When electrons as charge carriers in AlB2-type hafnium diboride is calculated with r2SCAN + spin-orbit coupling (remark: The undoped crystal's own electrons and holes change the coefficient by 10 μV/K or more up to 10²¹ per cm³ at 300 K, up to 10²¹ at 600 K and up to 10²¹ at 900 K, and the second set's often at heavier doping and lower temperature too. Those values hang on the overlap, and on giving electrons and holes the same relaxation time. r2SCAN can close a real gap. HSE06 gives these bands no gap), the maximum S²σ/τ at 300 K is 5.1 ×10¹⁰ W/(m K² s), the maximum S²σ/τ at 600 K is 21 ×10¹⁰ W/(m K² s) and the maximum S²σ/τ at 900 K is 45 ×10¹⁰ W/(m K² s). We ran r2SCAN + spin-orbit coupling on electrons in Ca3Lu4O9 (R3) and found that its maximum S²σ/τ at 300 K is 2.7 ×10¹⁰ W/(m K² s), its maximum S²σ/τ at 600 K is 7.3 ×10¹⁰ W/(m K² s) and its maximum S²σ/τ at 900 K is 13 ×10¹⁰ W/(m K² s). We ran r2SCAN + spin-orbit coupling on electrons in CaBeB2O5 (P21/c) and found that its maximum S²σ/τ at 600 K for abs(S) ≥ 100 μV/K is 11 ×10¹⁰ W/(m K² s). We ran r2SCAN + spin-orbit coupling on holes in Ca(BF4)2 (C2/m) (remark: The holes are so heavy that they may hop rather than move in bands, which the calculation assumes) and found that its maximum S²σ/τ at 300 K is 7.8 ×10¹⁰ W/(m K² s), its maximum S²σ/τ at 600 K is 7.2 ×10¹⁰ W/(m K² s) and its maximum S²σ/τ at 900 K is 6.2 ×10¹⁰ W/(m K² s). When holes in triclinic LiYMo2O8 (lithium yttrium molybdate) (P-1) is calculated with HSE06 + spin-orbit coupling (remark: The holes are so heavy that they may hop rather than move in bands, which the calculation assumes), the maximum S²σ/τ at 300 K is 13 ×10¹⁰ W/(m K² s), the maximum S²σ/τ at 600 K is 20 ×10¹⁰ W/(m K² s) and the maximum S²σ/τ at 900 K is 22 ×10¹⁰ W/(m K² s). We ran r2SCAN + spin-orbit coupling on holes in orthorhombic Li4SnS4 (lithium orthothiostannate) (Pnma) and found that its maximum S²σ/τ at 300 K is 8.4 ×10¹⁰ W/(m K² s), its maximum S²σ/τ at 600 K is 18 ×10¹⁰ W/(m K² s) and its maximum S²σ/τ at 900 K is 23 ×10¹⁰ W/(m K² s). When electrons as charge carriers in orthorhombic Mg7Ba6H26 (Immm) is calculated with HSE06 + spin-orbit coupling, the maximum S²σ/τ at 300 K is 8.9 ×10¹⁰ W/(m K² s), the maximum S²σ/τ at 600 K is 15 ×10¹⁰ W/(m K² s) and the maximum S²σ/τ at 900 K is 19 ×10¹⁰ W/(m K² s). When electrons in BaSn3O4 (P-62c) is calculated with r2SCAN + spin-orbit coupling, the maximum S²σ/τ at 300 K for abs(S) ≥ 100 μV/K is 13 ×10¹⁰ W/(m K² s). When holes in GaTeCl (Pnnm) is calculated with r2SCAN + spin-orbit coupling, the maximum S²σ/τ at 600 K for abs(S) ≥ 100 μV/K is 11 ×10¹⁰ W/(m K² s). When holes in NaBaScSi2O7 (P21/m) is calculated with r2SCAN + spin-orbit coupling, the maximum S²σ/τ at 300 K is 12 ×10¹⁰ W/(m K² s), the maximum S²σ/τ at 600 K is 19 ×10¹⁰ W/(m K² s) and the maximum S²σ/τ at 900 K is 22 ×10¹⁰ W/(m K² s). We ran r2SCAN + spin-orbit coupling on electrons as charge carriers in orthorhombic NbAgRb2S4 (Fddd) and found that its maximum S²σ/τ at 300 K is 13 ×10¹⁰ W/(m K² s), its maximum S²σ/τ at 600 K is 15 ×10¹⁰ W/(m K² s) and its maximum S²σ/τ at 900 K is 16 ×10¹⁰ W/(m K² s). We ran r2SCAN + spin-orbit coupling on electrons as charge carriers in alpha-BiSeO3Cl and found that its maximum S²σ/τ at 300 K is 9.2 ×10¹⁰ W/(m K² s), its maximum S²σ/τ at 600 K is 15 ×10¹⁰ W/(m K² s) and its maximum S²σ/τ at 900 K is 18 ×10¹⁰ W/(m K² s). When holes in orthorhombic Ag2GeO3 (silver metagermanate) (Cmc21) is calculated with HSE06 + spin-orbit coupling, the maximum S²σ/τ at 300 K is 8.8 ×10¹⁰ W/(m K² s), the maximum S²σ/τ at 600 K is 24 ×10¹⁰ W/(m K² s) and the maximum S²σ/τ at 900 K is 35 ×10¹⁰ W/(m K² s). We ran r2SCAN + spin-orbit coupling on electrons as charge carriers in chalcopyrite-type LiPN2 and found that its maximum S²σ/τ at 300 K is 2.8 ×10¹⁰ W/(m K² s), its maximum S²σ/τ at 600 K is 8.0 ×10¹⁰ W/(m K² s) and its maximum S²σ/τ at 900 K is 14 ×10¹⁰ W/(m K² s). When electrons as charge carriers in tetragonal BiAlPd2Hf2 (I-42d) is calculated with HSE06 + spin-orbit coupling, the maximum S²σ/τ at 300 K for abs(S) ≥ 100 μV/K is 9.8 ×10¹⁰ W/(m K² s). We ran r2SCAN + spin-orbit coupling on holes in Sc2Mo3Si4 (Pnma) (remark: The undoped crystal's own electrons and holes change the coefficient by 10 μV/K or more up to 10²¹ per cm³ at 300 K, up to 10²¹ at 600 K and up to 10²¹ at 900 K, and the second set's often at heavier doping and lower temperature too. Those values, of which some even have their sign reversed, hang on the overlap, and on giving electrons and holes the same relaxation time. HSE06 gives these bands no gap) and found that its maximum S²σ/τ at 300 K is 8.5 ×10¹⁰ W/(m K² s), its maximum S²σ/τ at 600 K is 4.4 ×10¹⁰ W/(m K² s) and its maximum S²σ/τ at 900 K is 0.75 ×10¹⁰ W/(m K² s).